CoMn3N4 (I-42m)
functional: r2SCAN
Curie temperature T_C: 996 K
T_MF: 1540 K

monoclinic chromium tin fluoride CrSnF₄ (C2/c)
functional: r2SCAN+U
Curie temperature T_C: 11 K
T_MF: 20 K
Curie–Weiss temperature: 20 K
width of the magnon spectrum: 4.8 meV
spin wave stiffness parameter D_sw: 5.5 meV Å²
exchange constant A: 0.10 pJ/m

Cr2SnGeO8 (C2/m)
functional: r2SCAN+U
Curie temperature T_C: 109 K
T_MF: 225 K
Curie–Weiss temperature: 225 K
width of the magnon spectrum: 111 meV
spin wave stiffness parameter D_sw: 79 meV Å²
exchange constant A: 1.0 pJ/m

rhombohedral cobalt technetium fluoride CoTcF₆ (R-3)
functional: r2SCAN+U
Curie temperature T_C: 76 K
T_MF: 106 K
Curie–Weiss temperature: -108 K
width of the magnon spectrum: 18 meV

tetragonal strontium bismuth nickel oxide Sr₂BiNiO₆ (I4/m)
functional: r2SCAN+U
Curie temperature T_C: 38 K
T_MF: 54 K
Curie–Weiss temperature: 54 K
width of the magnon spectrum: 44 meV
spin wave stiffness parameter D_sw: 118 meV Å²
exchange constant A: 0.37 pJ/m

MgZnNiTi3O9 (P3)
functional: r2SCAN+U
Curie temperature T_C: 2.9 K
T_MF: 4.5 K
Curie–Weiss temperature: 0.76 K
width of the magnon spectrum: 1.6 meV

Y2WCrC3 (Cm)
functional: r2SCAN
Curie temperature T_C: 189 K
T_MF: 257 K
Curie–Weiss temperature: 257 K
width of the magnon spectrum: 214 meV

tetragonal Pt₂Co₂GeSi (P4mm)
functional: r2SCAN
Curie temperature T_C: 225 K
T_MF: 451 K
Curie–Weiss temperature: 451 K
width of the magnon spectrum: 600 meV

monoclinic platinum gold fluoride PtAuF₆ (C2/c)
functional: r2SCAN
Curie temperature T_C: 10 K
T_MF: 15 K
Curie–Weiss temperature: 15 K
width of the magnon spectrum: 15 meV
spin wave stiffness parameter D_sw: 28 meV Å²
exchange constant A: 0.09 pJ/m

V3O5F (Amm2)
functional: r2SCAN+U
Curie temperature T_C: 141 K
T_MF: 232 K
Curie–Weiss temperature: 190 K
width of the magnon spectrum: 180 meV
spin wave stiffness parameter D_sw: 104 meV Å²
exchange constant A: 1.8 pJ/m

triclinic cobalt niobium oxide Co₃NbO₈ (P1)
functional: r2SCAN+U
Curie temperature T_C: 19 K
T_MF: 44 K
Curie–Weiss temperature: -9.8 K
width of the magnon spectrum: 44 meV

rhombohedral magnesium iridium fluoride MgIrF₆ (R-3)
functional: r2SCAN
Curie temperature T_C: 0.54 K
T_MF: 0.85 K
Curie–Weiss temperature: 0.85 K
width of the magnon spectrum: 0.93 meV
spin wave stiffness parameter D_sw: 1.2 meV Å²
exchange constant A: 0.00 pJ/m